* cesium thallium fluoride CsTlF3 (space group Fm-3m): DFT (r2SCAN) E_hull 0.0 meV per atom, atomization energy per atom 3.52 eV atom⁻¹, calculated density 5.97 g cm⁻³, SOC-corrected formation energy -2.411 eV atom⁻¹
* Tb2GeB2O8 (space group Pbcn): DFT (r2SCAN) (remark: 4f levels left out) E_hull 0.0 meV per atom, calculated density 6.59 g cm⁻³
* ordered Ba1.5Ca0.5PBr (space group Cm): r²SCAN+rVV10 E_hull 26 meV per atom, atomization energy per atom 4.18 eV atom⁻¹, calculated density 4.08 g cm⁻³
* YTiSbO6 (space group P312): DFT (r2SCAN) E_hull 20 meV per atom, atomization energy per atom 6.00 eV atom⁻¹, calculated density 5.23 g cm⁻³, SOC-corrected formation energy -2.837 eV atom⁻¹
* indium chromium fluoride In2Cr3F8 (space group P-1): r²SCAN+U+rVV10 E_hull 148 meV per atom, calculated density 4.08 g cm⁻³
* Sn3(P2O7)2 (space group P-1): r²SCAN+rVV10 E_hull 47 meV per atom, atomization energy per atom 5.21 eV atom⁻¹, calculated density 3.68 g cm⁻³, SOC-corrected formation energy -2.132 eV atom⁻¹
* C8H5ClN2O (space group P2_1/c): r²SCAN+rVV10 E_hull 277 meV per atom, atomization energy per atom 5.26 eV atom⁻¹, calculated density 1.72 g cm⁻³
* TiP2Se6 (space group Fdd2): r²SCAN+rVV10 E_hull 0.0 meV per atom, atomization energy per atom 3.63 eV atom⁻¹, calculated density 3.86 g cm⁻³